Computed values

PBE run on Mg5ZnO6 [P31m, #157] finished: volume of the conventional unit cell = 146.3 Å³, number of atoms in the cell = 12
r2SCAN run on IrZnSn [F-43m] finished: unit-cell volume = 228.0 Å³, number of formula units Z = 4
PBEsol run on KSc2Br6 [P-31m] finished: cell volume (9 atoms) = 295.1 Å³
PBE run on Y10FeAl3 [P6_3/mmc, #194] finished: volume of the conventional unit cell (Z = 2) = 754.0 Å³, volume per atom = 26.93 Å³
PBEsol run on SrZnPdGe2 [I-4m2, #119] finished: unit cell volume (10 atoms) = 192.9 Å³, volume per atom = 19.29 Å³
PW91 run on Sn2SeTe3 [Pm, #6] finished: conventional cell volume = 198.7 Å³, number of atoms in the cell = 6, volume per atom = 33.12 Å³
PET-OMat-S (machine-learned potential) run on YScN2 [P4/mmm, #123] finished: cell volume (4 atoms) = 52.93 Å³, volume per atom = 13.23 Å³
r2SCAN run on TiZnAl2 [I-4m2, #119] finished: conventional cell volume = 123.0 Å³, number of formula units Z = 2
r2SCAN+rVV10 run on C4H12Cl4N2Pt [Cmce, #64] finished: cell volume V (92 atoms) = 1038 Å³, volume per atom = 11.28 Å³
r2SCAN run on Mg2Au2Al [C2/m, #12] finished: unit cell volume (10 atoms) = 187.3 Å³
AM05 run on ε1-copper germanide [Pmmn, #59] finished: conventional cell volume (8 atoms) = 96.66 Å³
HSE06 run on Hf2Co3NiSi4 [C222] finished: unit-cell volume (20 atoms) = 261.3 Å³
PBEsol run on ScAgTe2 [P-3m1, #164] finished: unit cell volume (Z = 1) = 100.5 Å³, volume per atom = 25.12 Å³
r2SCAN+SOC run on lanthanum disilicide [P6/mmm, #191] finished: cell volume = 65.12 Å³, number of formula units Z = 1
r2SCAN+rVV10 run on YHBr2 [R3m, #160] finished: unit-cell volume (hexagonal axes, 12 atoms) = 265.1 Å³
r2SCAN+U run on NaLi2NpO4 [I-4m2, #119] finished: unit cell volume = 183.0 Å³, number of atoms in the cell = 16
SevenNet-l3i5 (machine-learned potential) run on CaSnSeO6 [P312] finished: unit cell volume (Z = 1) = 119.2 Å³, volume per atom = 13.24 Å³
PBE run on Cs2Pt3S4 [Fmmm, #69] finished: volume of the unit cell = 1033 Å³, number of atoms in the cell = 36
optPBE-vdW run on In3BSbAs3 [Amm2] finished: unit cell volume = 432.8 Å³, number of atoms in the cell = 16
r2SCAN run on Mn2Fe9Hg3 [P4/mmm, #123] finished: cell volume V (Z = 1) = 205.2 Å³
MACE-MPA-0 (machine-learned potential) run on tungsten mononitride [Fm-3m, #225] finished: volume of the conventional unit cell = 84.96 Å³, number of formula units Z = 4
PBE run on KCuHfTe3 [Cmcm, #63] finished: cell volume = 724.3 Å³, number of atoms in the cell = 24
SevenNet-l3i5 (machine-learned potential) run on Ni5CuP [P4/mmm, #123] finished: cell volume = 79.77 Å³, number of atoms in the cell = 7, volume per atom = 11.40 Å³
mBEEF run on CsMgSb [P4/nmm, #129] finished: volume of the conventional unit cell (Z = 2) = 224.2 Å³, volume per atom = 37.37 Å³
r2SCAN run on Hf4O [Fdd2, #43] finished: unit cell volume = 730.3 Å³, number of formula units Z = 8
optB86b-vdW run on Re3SnC [Pm-3m, #221] finished: unit cell volume (5 atoms) = 71.43 Å³, volume per atom = 14.29 Å³
r2SCAN run on Zn(SH)2 [Fdd2, #43] finished: conventional cell volume (Z = 8) = 673.2 Å³
rev-vdW-DF2 run on Po3P2 [R-3m, #166] finished: volume of the unit cell (hexagonal axes, 15 atoms) = 417.2 Å³, volume per atom = 27.81 Å³
MACE-MPA-0+D3(BJ) (machine-learned potential) run on TaNbO5 [Cm, #8] finished: volume of the conventional unit cell = 199.8 Å³, number of atoms in the cell = 14, volume per atom = 14.27 Å³
PBE run on Sc5In2N7 [R-3m, #166] finished: unit-cell volume (hexagonal axes) = 502.4 Å³, number of atoms in the cell = 42
HSE06 run on beta-lithium arsenate finished: volume of the conventional unit cell = 166.6 Å³, number of atoms in the cell = 16, volume per atom = 10.41 Å³
r2SCAN+rVV10 run on B-vanadium pentoxide [C2/c, #15] finished: cell volume V (28 atoms) = 281.7 Å³